First-principles data

| crystal | space group | case | theory | remark | result |
|---|---|---|---|---|---|
| yttrium zinc germanide Y4Zn5Ge6 | Cmc21, No. 36 | - | DFT (r2SCAN) | - | stiffness matrix element C11 162 GPa; stiffness matrix element C12 58.4 GPa; stiffness matrix element C13 37.5 GPa; stiffness matrix element C22 147 GPa; stiffness matrix element C23 44.7 GPa; stiffness matrix element C33 154 GPa |
| Sm-Zn compound SmZn5 | P6/mmm, No. 191 | - | DFT (r2SCAN) | metallic, and in good metals electrons carry most of the heat | electronic thermal conductivity LσT at 300 K (Wiedemann–Franz) 32 W/mK; K/G 1.77; longitudinal sound velocity vL 4.49 km/s; shear wave velocity 2.55 km/s; average elastic wave velocity vm 2.83 km/s; ΘD 329 K; glass limit of κ_lat 0.81 W/mK |
| Sr-Rh-Bi compound SrRhBi2 | Cmcm, No. 63 | - | r²SCAN+rVV10 | - | ΔEf -0.56 eV atom⁻¹ |
| BaSnF4 | P4/nmm | In on Sn's site | r²SCAN+rVV10 with HSE06 band edges | - | ZPL (e⁻ capture at q = 0) 2.43 eV; Franck–Condon shift for electron capture at charge 0 1.29 eV; avg. phonon energy (e⁻ capture at q = 0) 39 meV; Huang–Rhys factor S (lower bound, electron capture, q = 0) 32.7; classical electron capture barrier for charge state 0 0.25 eV; luminescence band maximum for radiative capture of an electron by the defect with charge 0 1.13 eV |
| Zn0.5625Mg0.4375S0.8125Se0.1875–MgS heterointerface (substrate: ZnSe(001)) | - | - | HSE06 + SOC | - | CBM of MgS relative to Zn0.5625Mg0.4375S0.8125Se0.1875 0.331 eV; VBM of Zn0.5625Mg0.4375S0.8125Se0.1875 relative to MgS 0.826 eV; calculated band gap Eg of Zn0.5625Mg0.4375S0.8125Se0.1875 3.381 eV; calculated band gap Eg of MgS 4.539 eV |
| Cu3Au-type TiIr3 | - | (110) slab, top layer TiIr, then 2 Ir | DFT (r2SCAN) | - | work function φ 4.25 eV |
| barium zinc silicide Ba2Zn3Si | P-6m2, No. 187 | - | DFT-PBEsol | without LO-TO splitting | ω_max(Γ) 260 cm-1 |
| Ti-Mn-Tl-In compound Ti6Mn3Tl2In | Cmmm, No. 65 | - | DFT (r2SCAN) | - | average distance from Tl to its 12 nearest neighbors 3.024 Å |
| La3CuO2S3 | Pnma, No. 62 | - | rVV10 | - | calculated minimum direct band gap 1.00 eV |
| Ba-Ag-Sn compound Ba2AgSn6 | P-3m1, No. 164 | - | DFT (r2SCAN) | - | modulus of elasticity in shear 16.3 GPa; elastic modulus 43.0 GPa; lateral contraction ratio ν 0.32; density 6.80 g/cm³; hydrostatic bulk modulus 37.2 GPa; universal elastic anisotropy index 0.73 |
| Ba2HOAt | C2/m, No. 12 | - | r²SCAN+rVV10 | - | me* 1.30 mₑ |
| Ca2Ir2InGa3 | Cm | - | DFT (r2SCAN) | - | optical dielectric constant (real part, 633 nm) -7.3; imaginary relative permittivity (2nk) at 633 nm 15 |
| film of Ru(0001) on SrO-terminated SrTiO3(001) | - | - | r²SCAN+rVV10 | the interface didn't stay intact | interface distance d_int 2.47 Å |
| ordered Tl2Ge0.5Si0.5S3 | P1, No. 1 | - | r²SCAN+rVV10 | - | ΔEf -0.59 eV atom⁻¹ |
| Ag-Al compound Ag3Al7 | - | (110) film, approximately 12 Å thick, {551} in cubic notation, with tin replacing the outermost aluminum | DFT-PBEsol | doubtful | electronic density of states near the Fermi level (within about 0.2 eV) 0.338 states/eV per atom |
| BaCaScTaO6 | F-43m, No. 216 | - | r²SCAN+D3(BJ)-ATM | - | highest zone-center phonon frequency of the computed cell 868.0 cm-1 |
| Hg-In-Bi compound Hg2InBi5 | Cm, No. 8 | (001) slab | r²SCAN+rVV10 | - | specific surface energy 0.47 J m-2 |
| magnesium cadmium selenide Mg2CdSe3 | Cc, No. 9 | V_Cd center | r²SCAN+rVV10 with HSE06 band edges | - | ZPL (e⁻ capture at q = -1) 1.07 eV; Franck–Condon shift for electron capture at charge -1 0.53 eV; avg. phonon energy (e⁻ capture at q = -1) 24 meV; Huang–Rhys factor S (lower bound, electron capture, q = -1) 21.9; classical electron capture barrier for charge state -1 0.14 eV; luminescence band maximum for radiative capture of an electron by the defect with charge -1 0.54 eV |
| LiMg2GeO3N | Pmn21, No. 31 | - | G0W0@r²SCAN | - | G₀W₀ onset energy for fast impact ionization by hot electrons 12.0 eV; calculated G₀W₀ QP energy gap taken as input to the ionization rates 5.30 eV; G0W0 onset energy for rapid impact ionization by hot holes 13.1 eV; electron lifetime τ(Ec + 15 eV) from G_0W_0 2.54 fs |
| lithium calcium cerium chloride Li2CaCeCl8 | P-1, No. 2 | - | r²SCAN+rVV10 | - | hull distance 52 meV/atom; E_coh 4.01 eV atom⁻¹; density 2.52 g/cm³ |
| Ta2CrIr | P4/mmm | -3.6% biaxial strain in the (001) plane, other dimensions held | hybrid DFT (HSE06) | - | wavenumber of the lowest-lying optical phonon at the Brillouin zone centre (negative if imaginary) 123.5 cm-1 |
| HoRh4Si2 | Pnma | - | DFT (r2SCAN) | - | modulus of elasticity in shear 76 GPa; elastic modulus 203 GPa |
| strontium magnesium germanide SrMg5Ge2 | Immm, No. 71 | - | DFT (r2SCAN) | - | Fermi-level density of states 0.28 per eV per atom |
| Mn-Pt-Zn compound MnPt2Zn6 | C2/m, No. 12 | - | DFT (r2SCAN) | - | Fermi-level density of states 0.26 per eV per atom |